DFT results

orthorhombic La2Pt2Al (Immm) was studied in HISS, where its V/N equals 23.1 A^3/atom.